Simulation summary

Calculations on La2NiCrO6 [P-1, No. 2] with DFT-r2SCAN yield a total spin moment of 4.0 μB per formula unit.
Calculations on Cu3Mo2Cl9 [Cm] with DFT-r2SCAN yield a total spin moment of 0.00 μB per formula unit.
Calculations on Ag2IrWO6 [R-3, No. 148] with DFT-r2SCAN yield a total spin moment of 1.0 μB per formula unit.
With DFT-r2SCAN, we obtain for stringhamite (CaCuSiO4·H2O) a total spin moment of 0.00 μB per formula unit.
Calculations on NdZn2Si2 [I4/mmm] with DFT-r2SCAN (remark: 4f moments left out) yield a total spin moment of 0.00 μB per formula unit.
With DFT-PBEsol, we obtain for Ti3Ta3N7 [R3, No. 146] a total spin moment of 0.00 μB per formula unit.
With r2SCAN+U, we obtain for K2PuO4 [I4/mmm, No. 139] a total spin moment of 0.00 μB per formula unit.
Calculations on Mg5Cu2O7 [I4/mmm, No. 139] with DFT-PBE (remark: another spin order may be lower) yield a total spin moment of 1.63 μB per formula unit.
With r2SCAN+rVV10, we obtain for BaTaNiSe3 [Cmcm] a total spin moment of 0.00 μB per formula unit.
Calculations on Ag5In2 [Cccm, No. 66] with DFT-r2SCAN yield a total spin moment of 0.00 μB per formula unit.
Calculations on ZrGa3 [I4/mmm, No. 139] with DFT-r2SCAN yield a total spin moment of 0.00 μB per formula unit.
Calculations on BaCaMn2Cl8 [P-3] with r2SCAN+U+rVV10 yield a total spin moment of 0.00 μB per formula unit.
With TM, we obtain for Ti2CrPt9 [P4/mmm, No. 123] a total spin moment of 3.23 μB per formula unit.
With DFT-PBEsol, we obtain for EuCuSF [P4/nmm] a total spin moment of 7.0 μB per formula unit.
With r2SCAN+rVV10, we obtain for Hg2CdSe2S [Cmc21] a total spin moment of 0.00 μB per formula unit.
Calculations on BaPtTeO6 [P312, No. 149] with DFT-r2SCAN yield a total spin moment of 0.00 μB per formula unit.